DFT results

1. CdZnO$_{2}$ (P3m1, trigonal): r2SCAN shifted to the HSE06 gap calculated offset of the absorption onset above the band gap 0.00 eV, threshold energy for direct absorption of 10 per micrometer 2.05 eV, α at 589 nm (direct transitions only) 10 per μm, ideal solar cell efficiency for a 0.5 μm thick absorber with direct absorption only 31.7 %
2. CaHg$_{3}$Cd$_{3}$O$_{6}$(OH)Cl (C2/m, monoclinic): G0W0 with spin-orbit coupling calculated electronic band gap 2.52 eV
3. TbFeC$_{2}$ (Amm2, orthorhombic): r2SCAN stiffness coefficient c$_{11}$ 222 GPa, stiffness coefficient c$_{12}$ 54.1 GPa, stiffness coefficient c$_{13}$ 80.8 GPa, stiffness coefficient c$_{22}$ 387 GPa, stiffness coefficient c$_{23}$ 133 GPa, stiffness coefficient c$_{33}$ 310 GPa
4. NaBaOH (P4/nmm, tetragonal): r2SCAN V/N 17.2 Å³ per atom